Q: What does r²SCAN give for a dilute Ga solute in CaZnGe (P63/mmc) (remark: it replaces Ge)?
A: The enthalpy of solution at saturation is 0.13 eV and the relaxation volume ΔV_rel is 1.5 Å³ per solute atom.

Q: What does r²SCAN give for a dilute Y atom occupying a Ta lattice site (YTa) in hexagonal tantalum heminitride (No. 162)?
A: The enthalpy of solution at saturation is 1.38 eV and the relaxation volume ΔV_rel is 6.6 Å³ per solute atom.

Q: What does r²SCAN give for a dilute Sb dopant in ZrCuSiAs (No. 129) (remark: it replaces Si)?
A: The enthalpy of solution at saturation is 0.70 eV and the relaxation volume ΔV_rel is 9.8 Å³ per solute atom.

Task: estimate the r²SCAN result for a dilute Al dopant in ScZrMo4 (No. 216) (remark: it replaces Mo).
Answer: enthalpy of solution at saturation 0.69 eV and relaxation volume ΔV_rel -0.2 Å³ per solute atom

Task: estimate the r²SCAN result for a dilute As solute in Co2B (I4/mcm) (remark: it replaces B).
Answer: enthalpy of solution at saturation 2.32 eV and relaxation volume ΔV_rel 10.5 Å³ per solute atom

Task: estimate the r²SCAN result for a dilute F atom occupying a P lattice site (FP) in hexagonal molybdenum monophosphide.
Answer: enthalpy of solution at saturation 3.22 eV

Task: estimate the r²SCAN result for a dilute Al solute in ScB9N (R-3m) (remark: it replaces Sc).
Answer: enthalpy of solution at saturation 1.05 eV and relaxation volume ΔV_rel -1.2 Å³ per solute atom

Task: estimate the r²SCAN result for a dilute Ga dopant in ZrCuSiP (No. 129) (remark: it replaces Si).
Answer: enthalpy of solution at saturation 0.45 eV and relaxation volume ΔV_rel 1.7 Å³ per solute atom